First-principles data

Task: estimate the r²SCAN+rVV10 result for Cs3La2DyS6 in C2/m, No. 12.
Answer: unit cell volume 744.5 Å³ and number of atoms in the cell 24